Computed values

DFT (LDA) gives CPb₂Si [Cm] a cell volume V (Z = 4) of 322.5 Å³. DFT-r2SCAN predicts that TlICl4 [I4/mcm] has a unit-cell volume (Z = 4) of 794.9 Å³.